Calculated properties

[DFT-r2SCAN] SrCa2Al6 (P6/mmm): mean Bader effective charge QB of Sr = 1.25 e, mean Bader effective charge QB of Ca = 1.33 e, mean Bader effective charge QB of Al = -0.65 e